DFT results

According to r²SCAN + spin-orbit coupling, In2SiS3 (P-1) (remark: The undoped crystal's own electrons and holes change the coefficient by 10 μV/K or more up to 10¹⁸ per cm³ at 900 K, and the second set's often at heavier doping and lower temperature too. Those values hang on the gap, and on giving electrons and holes the same relaxation time. r2SCAN usually makes a gap too narrow. HSE06 gives these bands a gap of 1.02 eV) has an intrinsic Seebeck coefficient at 600 K with DOS scattering of 269 μV K⁻¹ and an intrinsic Seebeck coefficient at 900 K with DOS scattering of 225 μV K⁻¹.
At the r²SCAN + spin-orbit coupling level, spinel MgRh2O4 (remark: The undoped crystal's own electrons and holes change the coefficient by 10 μV/K or more up to 10¹⁸ per cm³ at 900 K, and the second set's often at heavier doping and lower temperature too. Those values hang on the gap, and on giving electrons and holes the same relaxation time. r2SCAN usually makes a gap too narrow. HSE06 gives these bands a gap of 3.12 eV; The holes are so heavy that they may hop rather than move in bands, which the calculation assumes) shows an intrinsic Seebeck coefficient at 900 K with DOS scattering of -901 μV K⁻¹.